First-principles data

PtSe (P42/mmc) / r²SCAN / low-frequency dielectric constant 16.1
Cs3CoBr5 (I4/mcm) / r2SCAN+U+rVV10 and HSE06 / low-frequency dielectric constant 5.6
PbMgLi2Se3S (P1) / GGA-PBEsol (remark: doubtful) / low-frequency dielectric constant 10.0
ZnBaO2 (P3_121) / HSE06 / low-frequency dielectric constant 13.9
ZnCu2SiS4 (Pc), +0.75% biaxial strain in the (001) plane / GGA-PBEsol / low-frequency dielectric constant 9.7
InPt2Ti2Sb (I-42d) / r²SCAN / low-frequency dielectric constant 24.9
Ba2CdH6 (Fm-3m), on the lattice of Ba2MgH6 / r2SCAN+D3(BJ) / low-frequency dielectric constant 17.7
Co5GaS8 (F-43m) / r2SCAN+U and HSE06 / low-frequency dielectric constant 14.0